| Crystal | Space group | System | Theory | Remark | Result |
|---|---|---|---|---|---|
| Rh₂HgSe₄ | Fd3̄m, #227 | Hg_Rh | r²SCAN with HSE06 band edges | further charges may be stable | zero-phonon line energy E_ZPL for capture of an electron by the defect with charge 0 0.71 eV; Franck-Condon shift d_FC for capture of an electron by a center of charge 0 0.03 eV; vertical emission energy for radiative electron capture by the 0 state 0.68 eV; emission bandwidth at 300 K for electron capture by a center of charge 0 0.10 eV |
| Li2CaGeO4 | I-42m | temperature: 300, mass of: Ca, mass: 137.3 | Boltzmann equation in the hybrid HSE06, with Ca's mass set to 137.3 | - | relative coherence contribution to the lattice thermal conductivity at 300 K (BTE, HSE06, mass of one element modified) 6.26 %; four-phonon scattering fraction for heat-carrying phonons at 300 K (BTE, HSE06, one element's mass changed) 11.8 %; MFP above which phonons carry half of the heat at 300 K (HSE06 Boltzmann transport, mass of one element altered) 45.4 nm; a-axis lattice thermal conductivity at 300 K (BTE, HSE06, atomic mass of one element modified) 5.19 W/mK; κ_L along b at 300 K (BTE, HSE06, one element's mass modified) 5.19 W/mK; HSE06 phonon thermal conductivity in the c direction at 300 K from the Boltzmann transport equation with the mass of one atomic species changed 3.86 W/mK |
| CsBiSe₂O₈ | R3̄, #148 | - | r2SCAN | - | lattice vibrational free energy at 50 K 62 meV per atom; lattice vibrational free energy at 100 K 57 meV per atom; lattice vibrational free energy at 200 K 38 meV per atom; lattice vibrational free energy at 600 K -105 meV per atom; lattice vibrational free energy at 1000 K -315 meV per atom |
| InAlSe2 | C2/c | - | r2SCAN | - | frequency of the lowest Γ-point optical mode (negative values denote imaginary frequencies) 24.20 1/cm |
| AgZn4Al | C2/c | - | r2SCAN | - | G 32.3 GPa; modulus of elasticity in tension 83.8 GPa; Poisson's ratio 0.30; density 7.12 g/cm3; B 54.9 GPa; A^U 3.6 |
| Ta3Cr3C2N4 | P3m1 | - | HSE06 | - | magnetization M 0.6 μB/atom |
| AlTa₂C MAX phase | P6₃/mmc, #194 | at a temperature of 600 K | r2SCAN | metallic, and in good metals electrons carry most of the heat; by r2SCAN, their part is 55 W/(m K) at 300 K; the lattice part leaves out scattering by electrons, so may be too high | lattice thermal conductivity along the a axis 22 W/mK; κ_L along b 22 W/mK; phonon thermal conductivity parallel to c 9.7 W/mK |
| AuCs₃H₄ | Imm2, #44 | - | r²SCAN+rVV10 | - | VB1–VB2 splitting 0.05 eV |
| CaY3Se4 | Pm-3m | - | r2SCAN | - | density 5.33 g/cm3; formation energy with respect to competing phases 14 meV per atom; energy of cohesion 5.14 eV atom⁻¹; DOS at E_F 0.40 per eV per atom |
| TiO₇I₂ | Cmc2₁, #36 | - | r²SCAN+rVV10 | - | lattice vibrational free energy at 50 K 67 meV per atom; lattice vibrational free energy at 100 K 65 meV per atom; lattice vibrational free energy at 200 K 54 meV per atom; lattice vibrational free energy at 298 K 36 meV per atom; lattice vibrational free energy at 600 K -55 meV per atom; lattice vibrational free energy at 1000 K -231 meV per atom |
| Sc3Ga5O12 | Ia-3d | Sm on Sc's site, in the growth that favours it most | r²SCAN with HSE06 band edges | - | defect formation energy with E_F halfway between the VBM and CBM -0.01 eV |
| ZnAgPtMg | F4̄3m, #216 | - | r2SCAN | - | atomic volume 16 A^3/atom |